First-principles data

MnFe2Co4Ni5 [Pmmm], at 12 GPa by GGA-PBEsol → unit cell dimension a 3.431 Å, lattice constant b 3.442 Å, unit-cell parameter c 10.19 Å, theoretical density 9.596 g cm⁻³, average nearest-neighbour interatomic distance 2.411 Å, distance from nickel to the closest atom in its first coordination shell 2.412 Å